hexagonal WNi2 in P6/mmm | PBEsol+DMFT | largest lasting moment of a d shell in the paramagnet 0.079 μB | largest instantaneous moment of a d shell 1.048 μB | mass enhancement of the quasiparticles 1.295
trigonal ordered CrS1.5Se0.5 in P3m1, biaxial ε_∥ = +0.5%, (0001) plane | PBEsol+DMFT | largest lasting moment of a d shell in the paramagnet 0.137 μB | largest instantaneous moment of a d shell 1.959 μB
W3Nb in Cmcm | PBEsol+DMFT | largest lasting moment of a d shell in the paramagnet 0.065 μB | largest instantaneous moment of a d shell 1.696 μB | mass enhancement of the quasiparticles 1.017
triclinic MnZnF4 in P-1 | PBEsol+DMFT (remark: not the ground state) | largest lasting moment of a d shell in the paramagnet 4.919 μB | largest instantaneous moment of a d shell 4.927 μB